Computed values

* AlYSe$_3$ (Pm, No. 6): r2SCAN+rVV10 and r2SCAN (remark: signs depend on the cell's orientation) piezoelectric strain coefficient (d11) 5.8 pC/N, piezoelectric strain coefficient (d12) -5.8 pC/N, piezoelectric strain coefficient (d13) -5.6 pC/N, piezoelectric strain coefficient (d15) -18.2 pC/N, piezoelectric strain coefficient (d24) -0.6 pC/N, piezoelectric strain coefficient (d26) 1.4 pC/N
* HgBeTe2 (Cm): r2SCAN+rVV10 and r2SCAN (remark: signs depend on the cell's orientation) piezoelectric strain coefficient (d11) 1.4 pC/N, piezoelectric strain coefficient (d12) -1.0 pC/N, piezoelectric strain coefficient (d13) -0.1 pC/N, piezoelectric strain coefficient (d15) 2.7 pC/N, piezoelectric strain coefficient (d24) 2.8 pC/N, piezoelectric strain coefficient (d26) -0.7 pC/N
* RuSeS (Pmn2$_1$, No. 31): r2SCAN (remark: signs depend on the cell's orientation) piezoelectric strain coefficient (d15) 0.7 pC/N, piezoelectric strain coefficient (d24) 0.5 pC/N, piezoelectric strain coefficient (d31) -0.3 pC/N, piezoelectric strain coefficient (d32) 0.4 pC/N, piezoelectric strain coefficient (d33) -0.6 pC/N
* CrLiRbO$_4$ (P6$_3$, No. 173): r2SCAN (remark: signs depend on the cell's orientation) piezoelectric strain coefficient (d14) -1.1 pC/N, piezoelectric strain coefficient (d15) 4.2 pC/N, piezoelectric strain coefficient (d31) 4.4 pC/N, piezoelectric strain coefficient (d33) -6.3 pC/N
* AlGa$_2$AsTe$_3$ (Cm, No. 8): r2SCAN+rVV10 and r2SCAN (remark: signs depend on the cell's orientation) piezoelectric strain coefficient (d11) -1.5 pC/N, piezoelectric strain coefficient (d12) -0.9 pC/N, piezoelectric strain coefficient (d13) 0.2 pC/N, piezoelectric strain coefficient (d15) -5.4 pC/N, piezoelectric strain coefficient (d24) -1.8 pC/N, piezoelectric strain coefficient (d26) -1.6 pC/N
* Cd4Al6O12Te (I-43m): r2SCAN (remark: signs depend on the cell's orientation) piezoelectric strain coefficient (d14) 5.2 pC/N
* CrTbO$_4$ (I4$_1$22, No. 98): r2SCAN+U and HSE06 (remark: signs depend on the cell's orientation) piezoelectric strain coefficient (d14) -2.8 pC/N
* VTiSc$_2$O$_6$ (R3, No. 146): r2SCAN+U and HSE06 (remark: signs depend on the cell's orientation) piezoelectric strain coefficient (d11) -0.1 pC/N, piezoelectric strain coefficient (d14) 2.3 pC/N, piezoelectric strain coefficient (d15) 1.0 pC/N, piezoelectric strain coefficient (d22) 0.3 pC/N, piezoelectric strain coefficient (d31) -0.6 pC/N, piezoelectric strain coefficient (d33) 4.8 pC/N
* low-temperature GeS$_2$ (Fdd2, No. 43): r2SCAN+rVV10 and r2SCAN (remark: signs depend on the cell's orientation) piezoelectric strain coefficient (d15) -1.3 pC/N, piezoelectric strain coefficient (d24) -8.7 pC/N, piezoelectric strain coefficient (d31) -2.1 pC/N, piezoelectric strain coefficient (d32) 1.1 pC/N, piezoelectric strain coefficient (d33) -1.4 pC/N
* AlAgP$_2$Se$_6$ (C2, No. 5): r2SCAN+rVV10 and r2SCAN (remark: signs depend on the cell's orientation) piezoelectric strain coefficient (d14) 0.8 pC/N, piezoelectric strain coefficient (d16) 6.0 pC/N, piezoelectric strain coefficient (d21) 2.8 pC/N, piezoelectric strain coefficient (d22) -2.8 pC/N, piezoelectric strain coefficient (d23) 0.3 pC/N, piezoelectric strain coefficient (d25) -1.1 pC/N
* GeNb$_2$O$_6$ (R3, No. 146): r2SCAN (remark: signs depend on the cell's orientation) piezoelectric strain coefficient (d11) 0.4 pC/N, piezoelectric strain coefficient (d14) -0.9 pC/N, piezoelectric strain coefficient (d15) -10.9 pC/N, piezoelectric strain coefficient (d22) 6.7 pC/N, piezoelectric strain coefficient (d31) -0.5 pC/N, piezoelectric strain coefficient (d33) 1.3 pC/N
* HgCu$_2$SiSeS$_3$ (Cm, No. 8): r2SCAN (remark: signs depend on the cell's orientation) piezoelectric strain coefficient (d31) 1.1 pC/N, piezoelectric strain coefficient (d32) 0.4 pC/N, piezoelectric strain coefficient (d33) -0.3 pC/N, piezoelectric strain coefficient (d35) 0.7 pC/N
* AgMg2WO6 (P1): r2SCAN and HSE06 (remark: signs depend on the cell's orientation) piezoelectric strain coefficient (d31) 4.2 pC/N, piezoelectric strain coefficient (d32) -6.7 pC/N, piezoelectric strain coefficient (d33) 3.3 pC/N, piezoelectric strain coefficient (d34) 33.0 pC/N, piezoelectric strain coefficient (d35) -2.4 pC/N, piezoelectric strain coefficient (d36) -8.3 pC/N
* K$_3$SbO$_3$ (P2$_1$3, No. 198): r2SCAN (remark: signs depend on the cell's orientation) piezoelectric strain coefficient (d14) 5.7 pC/N